Simulation summary

orthorhombic Rb2P3(111) on top of hexagonal InN(11-20)
functional: r2SCAN+rVV10 with HSE06 band edges
valence band offset of Rb2P3 with respect to InN: 1.19 eV
conduction band offset of Rb2P3 with respect to InN: 1.86 eV

tetragonal MgF2(110) on top of monoclinic Sc2Si2O7(010)
functional: r2SCAN+rVV10 with HSE06 band edges
valence band offset of MgF2 with respect to Sc2Si2O7: -2.64 eV
conduction band offset of MgF2 with respect to Sc2Si2O7: 0.604 eV

orthorhombic Ba2ZnBi2(010) on top of hexagonal CdSe(11-20)
functional: r2SCAN+rVV10 with HSE06 band edges
valence band offset of Ba2ZnBi2 with respect to CdSe: 1.22 eV
conduction band offset of Ba2ZnBi2 with respect to CdSe: -0.20 eV

trigonal Si3N4(10-10) on top of cubic Si(110)
functional: r2SCAN+rVV10 with HSE06 band edges
valence band offset of Si3N4 with respect to Si: -2.17 eV
conduction band offset of Si3N4 with respect to Si: 2.86 eV
measured: the interface of Si with Si3N4 (amorphous): valence band offset = 1.8 eV (in size), conduction band offset = 2 eV (Si3N4's edge is the higher, film, approximate)